First-principles data

Q: What does PET-OMAD-S (machine-learned potential) give for HgZn$_2$Se$_3$ (Immm, No. 71)?
A: The volume of the unit cell (12 atoms) is 238.7 Å³.

Task: estimate the DFT-HSE06 result for ordered Ta$_{0.5}$Nb$_{0.5}$N (Fmmm, No. 69).
Answer: unit cell volume (48 atoms) 603.6 Å³